We ran DFT-PBE on Ce2TcSi3 [P6/mmm] and found that its unit-cell volume is 238.9 Å³ and its number of formula units Z is 2.